tetragonal Ba4ZrTi3O12 (I4mm), 3d core orbital of barium, reference: barium, in space group 229; r²SCAN; binding energy EB (E_VBM = 0) 777.55 eV; core-level binding energy shift -2.95 eV; initial-state component of the XPS chemical shift -4.70 eV; final-state screening contribution to the chemical shift 1.75 eV
orthorhombic Rb2Pt3S4 (Fmmm), antisite rubidium on the platinum sublattice (Rb_Pt), crystallographic site 8e, x/a = 0.25, y/b = 0.25, z/c = 0; r²SCAN+rVV10 with HSE06 band edges (remark: further charges may be stable); charge-state transition level (0/−1) referenced to the VBM 0.64 eV; charge-state transition level (0/−1) under the CBM 1.73 eV
cubic Tl5AsBr8 (F-43m); r²SCAN+rVV10; avg. Bader vol. (Tl) 34.5 Å³; avg. Bader vol. (As) 20.6 Å³; avg. Bader vol. (Br) 42.3 Å³
tetragonal La2Rh5P2 (P4/mmm); r²SCAN; volume per atom 17.6 Å^3/atom
Ho3Pd4Ge4 (Immm); r²SCAN; shear modulus μ 65.1 GPa; Young's modulus (Y) 167 GPa; Poisson's coefficient ν 0.28; ρ_calc 9.94 g cm⁻³; bulk modulus 125 GPa; universal elastic anisotropy index 0.05
tetragonal YTiIr2 (P4/mmm); HSE; E_f -0.98 eV per atom
monoclinic K2Cd2SnTe4 (C2/m); r²SCAN+rVV10; distance between the nearest cadmium and tellurium atoms 2.75 Å; distance between the nearest tin and tellurium atoms 3.20 Å; distance between the nearest potassium and tellurium atoms 3.60 Å
tetragonal ZrO2, chromium interstitial (Cr_i); HSE (remark: further charges may be stable); charge-state transition level (+1/0) referenced to the VBM 4.96 eV; charge-state transition level (+1/0) under the CBM 0.76 eV
orthorhombic MgCoGa (Imma); r²SCAN; ρ_calc 5.79 g cm⁻³; energy relative to the most stable decomposition products -18 meV/atom; cohesive energy per atom 3.29 eV per atom; Fermi-level density of states 0.38 per eV per atom
orthorhombic LaTaO4 (Cmc21), +2.25% [001]/[100] shear strain; HSE06+BSE (remark: doubtful); binding energy of the first direct exciton 0.428 eV; n(589 nm) with excitonic effects 2.244
triclinic CsLi2OsCl8 (P-1); HSE; theoretical VBM–CBM gap 1.66 eV
orthorhombic Rb2CuP (Cmcm); r²SCAN+rVV10; mh* (∥ a) 2.6 mₑ; c-axis hole effective mass 2.8 mₑ; mh* along b 2.9 mₑ